Crystal, Symmetry, Theory, Remark, Result
LaAsTe, Pnma, r²SCAN + SOC, "The undoped crystal's own electrons and holes change the coefficient by 10 μV/K or more up to 10¹⁸ per cm³ at 300 K, up to 10¹⁹ at 600 K and up to 10²⁰ at 900 K, and the second set's often at heavier doping and lower temperature too. Those values hang on the gap, and on giving electrons and holes the same relaxation time. r2SCAN usually makes a gap too narrow. HSE06 gives these bands a gap of 0.39 eV", undoped conductivity over relaxation time (300 K) 0.043 ×10¹⁸ per Ω m s; undoped conductivity over relaxation time (600 K) 0.79 ×10¹⁸ per Ω m s; undoped conductivity over relaxation time (900 K) 2.6 ×10¹⁸ per Ω m s
CaP2, "P2_1/c, No. 14", r²SCAN + SOC, "The undoped crystal's own electrons and holes change the coefficient by 10 μV/K or more up to 10¹⁸ per cm³ at 900 K, and the second set's often at heavier doping and lower temperature too. Those values hang on the gap, and on giving electrons and holes the same relaxation time. r2SCAN usually makes a gap too narrow. HSE06 gives these bands a gap of 1.52 eV", "undoped conductivity over relaxation time (best conducting, 600 K) 0.00028 ×10¹⁸ per Ω m s; undoped conductivity over relaxation time (best conducting, 900 K) 0.016 ×10¹⁸ per Ω m s; undoped conductivity over relaxation time (second, 600 K) 0.00015 ×10¹⁸ per Ω m s; undoped conductivity over relaxation time (second, 900 K) 0.0084 ×10¹⁸ per Ω m s; undoped conductivity over relaxation time (third, 600 K) 0.00010 ×10¹⁸ per Ω m s; undoped conductivity over relaxation time (third, 900 K) 0.0067 ×10¹⁸ per Ω m s"
BaAg2O4, I41/a, r²SCAN + SOC, "The undoped crystal's own electrons and holes change the coefficient by 10 μV/K or more up to 10¹⁹ per cm³ at 900 K, and the second set's often at heavier doping and lower temperature too. Those values hang on the gap, and on giving electrons and holes the same relaxation time. r2SCAN usually makes a gap too narrow; The holes are so heavy that they may hop rather than move in bands, which the calculation assumes", "undoped conductivity over relaxation time (a, 600 K) 4.1e-05 ×10¹⁸ per Ω m s; undoped conductivity over relaxation time (a, 900 K) 0.0039 ×10¹⁸ per Ω m s; undoped conductivity over relaxation time (c, 600 K) 6.9e-05 ×10¹⁸ per Ω m s; undoped conductivity over relaxation time (c, 900 K) 0.0064 ×10¹⁸ per Ω m s"
Ir2NbScSb2, "Pmn2_1, No. 31", r²SCAN + SOC, "The undoped crystal's own electrons and holes change the coefficient by 10 μV/K or more up to 10¹⁸ per cm³ at 600 K and up to 10¹⁹ at 900 K, and the second set's often at heavier doping and lower temperature too. Those values, of which some even have their sign reversed, hang on the gap, and on giving electrons and holes the same relaxation time. HSE06 gives these bands a gap of 0.94 eV", undoped conductivity over relaxation time (300 K) 5.8e-05 ×10¹⁸ per Ω m s; undoped conductivity over relaxation time (600 K) 0.031 ×10¹⁸ per Ω m s; undoped conductivity over relaxation time (900 K) 0.31 ×10¹⁸ per Ω m s